{"formula": "Ac3Ir", "sg": "R-3m", "xc": "DFT (r2SCAN)", "unit cell volume (hexagonal axes, Z = 3) [Å³]": 489.6}
{"formula": "tetragonal B7N5As2", "sg": "I-4m2", "xc": "MACE-MPA-0 (machine-learned potential)", "remark": "doubtful: it relaxed to a cell whose proportions differ from the given one's by over 8%", "unit cell volume [Å³]": 214.4, "number of atoms in the cell": 28, "volume per atom [Å³]": 7.656}
{"formula": "monoclinic WFeSrBaO6", "sg": "Cm", "xc": "r²SCAN+U", "unit cell volume [Å³]": 263.8, "number of formula units Z": 2}
{"formula": "orthorhombic Hf2AlRbS5O", "sg": "Amm2", "xc": "DFT-PBE", "unit cell volume (Z = 2) [Å³]": 464.5}